C5H12BaCl2O11P2 in C2/m / r2SCAN+rVV10 / layer thickness between outermost nuclei: 12.12 Å / layer strain when freed: 0.0 % / layer spacing in the crystal: 12.54 Å / shortest contact between layers: 2.53 Å